Calculated properties

We ran PBE+D3(BJ) on GaBNAs [P-6m2, #187] and found that its unit cell volume is 63.09 Å³ and its number of atoms in the cell is 4.
We ran DFT (LDA) on Ca3BBiO3 [P63/mmc] and found that its conventional cell volume is 283.3 Å³ and its number of formula units Z is 2.
When BaSr3Zn3F14 [P31m] is calculated with DFT-PBEsol, the unit cell volume (Z = 1) is 290.2 Å³.
When Ga2NP [P-4m2, #115] is calculated with DFT-HSE06, the cell volume (Z = 2) is 123.0 Å³.
We ran HSEsol on digallium tritelluride (Ga2Te3) [Cc, #9] and found that its volume of the conventional unit cell is 613.2 Å³, its number of formula units Z is 4 and its volume per atom is 30.66 Å³.
When AlB4N5 [I-4, #82] is calculated with GFN1-xTB (tight binding), the unit cell volume (Z = 2) is 137.8 Å³ and the volume per atom is 6.890 Å³.
We ran r²SCAN+U+rVV10 on thortveitite-type manganese(II) pyroarsenate and found that its volume of the conventional unit cell (Z = 2) is 276.8 Å³ and its volume per atom is 12.58 Å³.
When MgHf15C8N8 [P1, #1] is calculated with DFT (LDA), the unit cell volume (Z = 1) is 369.3 Å³.